r2SCAN run on Ir₂Co₃Ca₂B₄ (Fmmm) finished: density of states at the Fermi level = 0.50 per eV per atom
r2SCAN run on HfTe (P6̄m2) finished: density of states at the Fermi level = 0.092 per eV per atom
r2SCAN run on Ni₂Y₅Si (I4/mcm) finished: density of states at the Fermi level = 0.87 per eV per atom
r2SCAN run on Zn₅Co₂La (Immm) finished: density of states at the Fermi level = 0.47 per eV per atom
r2SCAN run on YMnGe3 (P63/mmc) finished: density of states at the Fermi level = 0.41 per eV per atom
r2SCAN run on Rh₃RuV₄ (Pmc2₁) finished: density of states at the Fermi level = 0.57 per eV per atom
r2SCAN run on Sn₂MgY (P4/mmm) finished: density of states at the Fermi level = 0.48 per eV per atom
r2SCAN run on U3Fe4Ge4 (Immm) finished: density of states at the Fermi level = 0.88 per eV per atom
r2SCAN run on Ga₃Au₈La₃ (C2/m) finished: density of states at the Fermi level = 0.46 per eV per atom
r2SCAN run on Al₃ZnLi₄ (P4̄m2) finished: density of states at the Fermi level = 0.17 per eV per atom
r2SCAN run on NbZn2 (P63/mmc) finished: density of states at the Fermi level = 0.39 per eV per atom
r2SCAN run on Mn₁₃Tm₁₀C₁₈ (I4̄3m) finished: density of states at the Fermi level = 0.28 per eV per atom
r2SCAN+rVV10 run on U₃K₃GeS₈ (R3̄m) finished: density of states at the Fermi level = 0.24 per eV per atom
r2SCAN run on HfPd4Pt3 (Immm) finished: density of states at the Fermi level = 0.68 per eV per atom
r2SCAN run on Ga₈Zn₂Ag (C2/m) finished: density of states at the Fermi level = 0.27 per eV per atom
r2SCAN run on ZrTiAl (P63/mmc) finished: density of states at the Fermi level = 0.93 per eV per atom